With HSE06, we obtain for Ga2Te2S (Cc) (remark: doubtful: it includes the strain energy of another functional's geometry) a ΔE_mix vs. I41md Ga2S3 and I41md Ga2Te3 of -10.62 meV per atom.